Computed values

Ag2HgSnSeS3 (Cm, No. 8) by r²SCAN+rVV10 → vibrational free energy (50 K) 25 meV/atom, vibrational free energy (100 K) 17 meV/atom, vibrational free energy (200 K) -11 meV/atom, vibrational free energy (298 K) -50 meV/atom, vibrational free energy (600 K) -213 meV/atom, vibrational free energy (1000 K) -489 meV/atom
CdGa4P4S (R3m, No. 160) by r2SCAN meta-GGA → vibrational free energy (50 K) 43 meV/atom, vibrational free energy (100 K) 40 meV/atom, vibrational free energy (200 K) 26 meV/atom, vibrational free energy (298 K) 1 meV/atom, vibrational free energy (600 K) -113 meV/atom, vibrational free energy (1000 K) -323 meV/atom
cesium scandium molybdate (P-3m1, No. 164) by r2SCAN meta-GGA → vibrational free energy (50 K) 65 meV/atom, vibrational free energy (100 K) 62 meV/atom, vibrational free energy (200 K) 47 meV/atom, vibrational free energy (298 K) 24 meV/atom, vibrational free energy (600 K) -82 meV/atom, vibrational free energy (1000 K) -277 meV/atom
PtP2O6 (Pmna, No. 53) by r2SCAN meta-GGA → vibrational free energy (50 K) 99 meV/atom, vibrational free energy (100 K) 97 meV/atom, vibrational free energy (200 K) 89 meV/atom, vibrational free energy (298 K) 76 meV/atom, vibrational free energy (600 K) 5 meV/atom, vibrational free energy (1000 K) -139 meV/atom
magnesium dimolybdate (P2_1/c, No. 14) by r2SCAN meta-GGA → vibrational free energy (50 K) 74 meV/atom, vibrational free energy (100 K) 71 meV/atom, vibrational free energy (200 K) 60 meV/atom, vibrational free energy (298 K) 41 meV/atom, vibrational free energy (600 K) -50 meV/atom, vibrational free energy (1000 K) -226 meV/atom
Cu2HgSnTe2S2 (C2, No. 5) by r²SCAN+rVV10 → vibrational free energy (50 K) 25 meV/atom, vibrational free energy (100 K) 19 meV/atom, vibrational free energy (200 K) -7 meV/atom, vibrational free energy (298 K) -44 meV/atom, vibrational free energy (600 K) -199 meV/atom, vibrational free energy (1000 K) -466 meV/atom
Mg3SeS2 (Immm) by r2SCAN meta-GGA → vibrational free energy (50 K) 38 meV/atom, vibrational free energy (100 K) 36 meV/atom, vibrational free energy (200 K) 22 meV/atom, vibrational free energy (298 K) -2 meV/atom, vibrational free energy (600 K) -118 meV/atom, vibrational free energy (1000 K) -330 meV/atom
CuAl2-type iron distannide by r2SCAN meta-GGA → vibrational free energy (50 K) 24 meV/atom, vibrational free energy (100 K) 19 meV/atom, vibrational free energy (200 K) -3 meV/atom, vibrational free energy (298 K) -38 meV/atom, vibrational free energy (600 K) -186 meV/atom, vibrational free energy (1000 K) -443 meV/atom